Computed values

* amorphous SiTaOxNy (Si:Ta = 90:10, O:N = 60:40): HSE06 (remark: a learned potential made the glass) computed gap with tail states 3.349 eV